Simulation summary

At the DFT-r2SCAN level, Sc3Mn4N8 in R-3m shows a magnetic moment per formula unit of 11.00 μB.